Computed values

Bi₂₅O₃₈ (space group P1, #1) / r²SCAN shifted to the HSE06 gap / computed energy difference ΔE (absorption onset minus band gap) 0.86 eV / direct absorption edge (α = 10 μm⁻¹) 4.12 eV / direct-transition absorption coefficient α(589 nm) 0.00 per μm / ideal solar cell efficiency η (thickness L = 0.5 μm, direct absorption) 7.5 %
LaAcAs2 (space group P4/mmm), temperature: 300 / Boltzmann equation in PET-MAD, on a structure that the potential relaxed and DFT didn't / average phonon thermal conductivity at 300 K from Boltzmann transport with an ML potential 8.80 W/(m·K) / lattice thermal conductivity along the most conductive direction at 300 K from the Boltzmann transport equation with a machine-learned potential 8.88 W/(m·K) / LTC in the most thermally resistive direction at 300 K from the phonon Boltzmann equation with MLIP force constants 8.62 W/(m·K) / lattice thermal conductivity anisotropy ratio κ_max/κ_min at 300 K (BTE, machine-learned potential) 1.03 / directionally averaged lattice thermal conductivity κL of the isotopically pure crystal at 300 K from the phonon BTE with an ML potential 8.80 W/(m·K) / mean ratio of phonon linewidth to phonon frequency at 300 K from the Boltzmann equation with MLIP force constants 0.90 %
Mn₅FeC₂ (space group Pmn2₁, #31) / MACE-MPA-0 (machine-learned potential) / bulk modulus B0 224 GPa
Ge₆SiC (space group P3m1, #156), (0001) in-plane biaxial strain of +1.5% / PET-OMAD-S (machine-learned potential) / lowest zone-centre optic mode frequency (negative when imaginary) 48.41 cm-1